With DFT (LDA), we obtain for CoFePt$_2$ in Imm2, #44 a volume of the unit cell (8 atoms) of 103.2 Å³ and a volume per atom of 12.89 Å³. Calculations on GaInCu$_2$Te$_2$Se$_2$ in P1, #1 with DFT-r2SCAN yield a volume of the unit cell of 207.0 Å³ and a number of atoms in the cell of 8. With DFT (LDA), we obtain for ZrSeTe in P6$_3$mc, #186 a volume of the unit cell (6 atoms) of 157.6 Å³. Calculations on yttrium(III) bromide in R$\bar{3}$, #148 with HSE06+D3 yield a volume of the unit cell (hexagonal axes) of 792.7 Å³, a number of formula units Z of 6 and a volume per atom of 33.03 Å³.